DFT results

We ran HSE06 hybrid DFT on Sr3Ga2O6 in I4/mmm, no. 139 and found that its atomic volume is 13.6 Å³/atom.